Simulation summary

## NaYMgWO<sub>6</sub> (P2<sub>1</sub>, #4), at 300 K
DFT-r2SCAN results
third- to second-order force ratio F<sub>3</sub>/F<sub>2</sub> in percent at classical thermal displacements: 15
% of heat-carrying phonon scattering from 4ph processes: 4
coherences' conductivity κ<sub>C</sub> as a percentage of total lattice thermal conductivity: 10

## CaPt(BO<sub>3</sub>)<sub>2</sub> (R-3, #148), at 600 K
DFT-r2SCAN results
third- to second-order force ratio F<sub>3</sub>/F<sub>2</sub> in percent at classical thermal displacements: 19
% of heat-carrying phonon scattering from 4ph processes: 9
coherences' conductivity κ<sub>C</sub> as a percentage of total lattice thermal conductivity: 5

## Y<sub>2</sub>S<sub>3</sub> (Pnma, #62), at 300 K
DFT-r2SCAN results
third- to second-order force ratio F<sub>3</sub>/F<sub>2</sub> in percent at classical thermal displacements: 15
% of heat-carrying phonon scattering from 4ph processes: 5
coherences' conductivity κ<sub>C</sub> as a percentage of total lattice thermal conductivity: 7

## Gd<sub>3</sub>FeO<sub>6</sub> (Cmc2<sub>1</sub>, #36), at 600 K
r2SCAN+U results
third- to second-order force ratio F<sub>3</sub>/F<sub>2</sub> in percent at classical thermal displacements: 23
% of heat-carrying phonon scattering from 4ph processes: 10
coherences' conductivity κ<sub>C</sub> as a percentage of total lattice thermal conductivity: 21

## K<sub>2</sub>MgSnTe<sub>4</sub> (I-42m, #121), at 300 K
r2SCAN+rVV10 results
third- to second-order force ratio F<sub>3</sub>/F<sub>2</sub> in percent at classical thermal displacements: 22
% of heat-carrying phonon scattering from 4ph processes: 11
coherences' conductivity κ<sub>C</sub> as a percentage of total lattice thermal conductivity: 5

## ZnAl<sub>2</sub>SeS<sub>3</sub> (P1, #1), at 300 K
DFT-r2SCAN results
third- to second-order force ratio F<sub>3</sub>/F<sub>2</sub> in percent at classical thermal displacements: 17
% of heat-carrying phonon scattering from 4ph processes: 6
coherences' conductivity κ<sub>C</sub> as a percentage of total lattice thermal conductivity: 0.00

## BaGa(BO<sub>3</sub>)F<sub>2</sub> (P6<sub>3</sub>/m, #176), at 600 K
DFT-r2SCAN results
third- to second-order force ratio F<sub>3</sub>/F<sub>2</sub> in percent at classical thermal displacements: 22
% of heat-carrying phonon scattering from 4ph processes: 18
coherences' conductivity κ<sub>C</sub> as a percentage of total lattice thermal conductivity: 28

## MgB<sub>2</sub>O<sub>4</sub> (Pbcn, #60), at 600 K
DFT-r2SCAN results
third- to second-order force ratio F<sub>3</sub>/F<sub>2</sub> in percent at classical thermal displacements: 18
% of heat-carrying phonon scattering from 4ph processes: 19
coherences' conductivity κ<sub>C</sub> as a percentage of total lattice thermal conductivity: 20

## CaAsP<sub>2</sub> (P-1, #2), at 600 K
DFT-r2SCAN results
third- to second-order force ratio F<sub>3</sub>/F<sub>2</sub> in percent at classical thermal displacements: 25
% of heat-carrying phonon scattering from 4ph processes: 12
coherences' conductivity κ<sub>C</sub> as a percentage of total lattice thermal conductivity: 8

## HfAl<sub>4</sub>C<sub>4</sub> (P-3m1, #164), at 300 K
DFT-r2SCAN results
third- to second-order force ratio F<sub>3</sub>/F<sub>2</sub> in percent at classical thermal displacements: 13
% of heat-carrying phonon scattering from 4ph processes: 3
coherences' conductivity κ<sub>C</sub> as a percentage of total lattice thermal conductivity: 2

## spinel MgSc<sub>2</sub>S<sub>4</sub>, at 600 K
DFT-r2SCAN results
third- to second-order force ratio F<sub>3</sub>/F<sub>2</sub> in percent at classical thermal displacements: 26
% of heat-carrying phonon scattering from 4ph processes: 11
coherences' conductivity κ<sub>C</sub> as a percentage of total lattice thermal conductivity: 10

## NiV<sub>2</sub>O<sub>6</sub> (P-1, #2), at 600 K
r2SCAN+U results
third- to second-order force ratio F<sub>3</sub>/F<sub>2</sub> in percent at classical thermal displacements: 21
% of heat-carrying phonon scattering from 4ph processes: 11
coherences' conductivity κ<sub>C</sub> as a percentage of total lattice thermal conductivity: 25

## AgCuPS<sub>4</sub> (I-4, #82), at 300 K
DFT-r2SCAN results
third- to second-order force ratio F<sub>3</sub>/F<sub>2</sub> in percent at classical thermal displacements: 21
% of heat-carrying phonon scattering from 4ph processes: 23
coherences' conductivity κ<sub>C</sub> as a percentage of total lattice thermal conductivity: 8

## BaIn<sub>2</sub>Te<sub>4</sub> (P4/nbm, #125), at 600 K
r2SCAN+rVV10 results
third- to second-order force ratio F<sub>3</sub>/F<sub>2</sub> in percent at classical thermal displacements: 29
% of heat-carrying phonon scattering from 4ph processes: 16
coherences' conductivity κ<sub>C</sub> as a percentage of total lattice thermal conductivity: 12

## Pd<sub>25</sub>Ge<sub>9</sub> (P-3, #147), at 300 K
DFT-r2SCAN results
third- to second-order force ratio F<sub>3</sub>/F<sub>2</sub> in percent at classical thermal displacements: 22
% of heat-carrying phonon scattering from 4ph processes: 10
coherences' conductivity κ<sub>C</sub> as a percentage of total lattice thermal conductivity: 63

## BiGaRuO<sub>6</sub> (P4<sub>2</sub>nm, #102), at 300 K
DFT-r2SCAN results
third- to second-order force ratio F<sub>3</sub>/F<sub>2</sub> in percent at classical thermal displacements: 13
% of heat-carrying phonon scattering from 4ph processes: 4
coherences' conductivity κ<sub>C</sub> as a percentage of total lattice thermal conductivity: 4

## Li2CdGeO4 (Pmn21), at 300 K
DFT-r2SCAN results
third- to second-order force ratio F<sub>3</sub>/F<sub>2</sub> in percent at classical thermal displacements: 18
% of heat-carrying phonon scattering from 4ph processes: 6
coherences' conductivity κ<sub>C</sub> as a percentage of total lattice thermal conductivity: 4

## CaPdSeO<sub>6</sub> (P312, #149), at 300 K
DFT-r2SCAN results
third- to second-order force ratio F<sub>3</sub>/F<sub>2</sub> in percent at classical thermal displacements: 12
% of heat-carrying phonon scattering from 4ph processes: 4
coherences' conductivity κ<sub>C</sub> as a percentage of total lattice thermal conductivity: 1

## Cu<sub>8</sub>O<sub>7</sub> (Cm, #8), at 600 K
DFT-r2SCAN results
third- to second-order force ratio F<sub>3</sub>/F<sub>2</sub> in percent at classical thermal displacements: 29
% of heat-carrying phonon scattering from 4ph processes: 23
coherences' conductivity κ<sub>C</sub> as a percentage of total lattice thermal conductivity: 13

## FeH<sub>2</sub>P<sub>2</sub>O<sub>7</sub> (C2/c, #15), at 600 K
r2SCAN+U results
third- to second-order force ratio F<sub>3</sub>/F<sub>2</sub> in percent at classical thermal displacements: 19

## Ba<sub>3</sub>B<sub>2</sub>S<sub>6</sub> (C2/c, #15), at 600 K
r2SCAN+rVV10 results
third- to second-order force ratio F<sub>3</sub>/F<sub>2</sub> in percent at classical thermal displacements: 25
% of heat-carrying phonon scattering from 4ph processes: 13
coherences' conductivity κ<sub>C</sub> as a percentage of total lattice thermal conductivity: 21

## Zn4(P2S6)3 (C2/m), at 300 K
r2SCAN+rVV10 results
third- to second-order force ratio F<sub>3</sub>/F<sub>2</sub> in percent at classical thermal displacements: 16
% of heat-carrying phonon scattering from 4ph processes: 12
coherences' conductivity κ<sub>C</sub> as a percentage of total lattice thermal conductivity: 9

## ZnMnCrS<sub>4</sub> (Imma, #74), at 600 K
DFT-r2SCAN results
third- to second-order force ratio F<sub>3</sub>/F<sub>2</sub> in percent at classical thermal displacements: 26
% of heat-carrying phonon scattering from 4ph processes: 10
coherences' conductivity κ<sub>C</sub> as a percentage of total lattice thermal conductivity: 8

## RuAsTe (P21/c), at 600 K
DFT-r2SCAN results
third- to second-order force ratio F<sub>3</sub>/F<sub>2</sub> in percent at classical thermal displacements: 16
% of heat-carrying phonon scattering from 4ph processes: 6
coherences' conductivity κ<sub>C</sub> as a percentage of total lattice thermal conductivity: 1